Simulation summary

With r²SCAN+rVV10, we obtain for tetragonal magnesium tin nitride (MgSnN2) (space group P-4m2) (temperature: 300) a phonon thermal conductivity along the c axis at 300 K from r2SCAN Boltzmann transport calculations of 56.24 W/m·K and a gain in phonon thermal conductivity at 300 K on removing isotope scattering (r2SCAN with a dispersion correction) of 24.8 %. With r²SCAN+rVV10, we obtain for tetragonal Be3SiAs2Te2 (space group P-4m2) (temperature: 300) a phonon thermal conductivity along the c axis at 300 K from r2SCAN Boltzmann transport calculations of 42.93 W/m·K. Calculations on Al6TeO12 (space group R-3) (temperature: 300) with r²SCAN yield a phonon thermal conductivity along the c axis at 300 K from r2SCAN Boltzmann transport calculations of 23.58 W/m·K. Calculations on tetragonal TaCuLi2Te4 (space group P-42m) (temperature: 300) with r²SCAN yield a phonon thermal conductivity along the c axis at 300 K from r2SCAN Boltzmann transport calculations of 5.11 W/m·K. Calculations on stannite Cu2ZnGeS4 (space group I-42m) (temperature: 300) with r²SCAN yield a phonon thermal conductivity along the c axis at 300 K from r2SCAN Boltzmann transport calculations of 8.86 W/m·K. With r²SCAN, we obtain for monoclinic Al5P3Se3 (space group Cm) (temperature: 300, grain: 20) a phonon thermal conductivity along the c axis at 300 K from r2SCAN Boltzmann transport calculations of 17.99 W/m·K. With r²SCAN+rVV10, we obtain for ScIn3S6 (space group I41/amd) (temperature: 300) a phonon thermal conductivity along the c axis at 300 K from r2SCAN Boltzmann transport calculations of 2.52 W/m·K. With r²SCAN, we obtain for monoclinic TaDyPb2O6 (space group P21/c) (temperature: 300) a phonon thermal conductivity along the c axis at 300 K from r2SCAN Boltzmann transport calculations of 1.12 W/m·K. Calculations on triclinic Zr3Y4O12 (space group P-1) (temperature: 300) with r²SCAN yield a phonon thermal conductivity along the c axis at 300 K from r2SCAN Boltzmann transport calculations of 5.37 W/m·K. Calculations on monoclinic V3Bi2Cs3O12 (space group Cc) (temperature: 300) with r²SCAN yield a phonon thermal conductivity along the c axis at 300 K from r2SCAN Boltzmann transport calculations of 0.80 W/m·K. Calculations on CsHgGaS3 (space group C2/c) (temperature: 300) with r²SCAN+rVV10 yield a phonon thermal conductivity along the c axis at 300 K from r2SCAN Boltzmann transport calculations of 0.39 W/m·K. Calculations on Cu3TaTe4 (space group P-43m) (temperature: 300) with r²SCAN+rVV10 yield a phonon thermal conductivity along the c axis at 300 K from r2SCAN Boltzmann transport calculations of 5.04 W/m·K. Calculations on orthorhombic zinc silicon nitride (space group Pna21) (temperature: 300) with r²SCAN yield a phonon thermal conductivity along the c axis at 300 K from r2SCAN Boltzmann transport calculations of 59.60 W/m·K.